Simulation summary

At the r2SCAN with HSE06 band edges level, PdGe on InP(110) (remark: this method failed a lab check: a barrier's change between two contacts on one III–V crystal; this method failed a lab check: a barrier's change between two nitrides or other such compounds on Si or Ge) shows an electron barrier height of 0.33 eV and a hole barrier height of 1.01 eV.